Within r2SCAN, V₆WMo₅ [Immm] is found to have an unscreened plasma energy of the conduction electrons of 7.46 eV, a minimum principal-axis bare plasma energy ħω_p,min of 7.18 eV, an energy of the lowest plasmon mode of 11.29 eV, a localized surface plasmon resonance quality factor −ε_1/ε_2 at 633 nm of 0.02, a total solar absorptance of an opaque surface of 33 % and a visible transmittance T_vis at a film thickness of 10 nm of 15 %.
Within r2SCAN, PbAm2O2 [I4/mmm] is found to have an unscreened plasma energy of the conduction electrons of 3.72 eV, a minimum principal-axis bare plasma energy ħω_p,min of 0.61 eV, a localized surface plasmon resonance quality factor −ε_1/ε_2 at 633 nm of 1.2, a total solar absorptance of an opaque surface of 45 % and a mean ε2 over 800–2500 nm (interband only, no Drude term) of 24.